First-principles data

r²SCAN gives triclinic GaMg$_4$Sn$_2$ (P1, no. 1) a first-neighbor distance r(Mg–Ga) of 2.76 Å, a first-neighbor distance r(Ga–Sn) of 2.88 Å and a first-neighbor distance r(Mg–Sn) of 2.92 Å.
r²SCAN predicts that rhombohedral MoRh$_9$V$_2$ (R3m, no. 160) has a first-neighbor distance r(V–Rh) of 2.59 Å, a first-neighbor distance r(Mo–Rh) of 2.64 Å and a smallest rhodium–rhodium separation d$_{min}$ of 2.65 Å.
r2SCAN+rVV10 gives monoclinic AsLa$_6$S$_5$ (C2/m, no. 12) a first-neighbor distance r(La–S) of 2.94 Å and a first-neighbor distance r(La–As) of 2.99 Å.
r²SCAN predicts that tetragonal NdPdSb$_2$ (P4/nmm, no. 129) has a first-neighbor distance r(Pd–Sb) of 2.69 Å, a smallest antimony–antimony separation d$_{min}$ of 3.17 Å and a first-neighbor distance r(Nd–Sb) of 3.32 Å.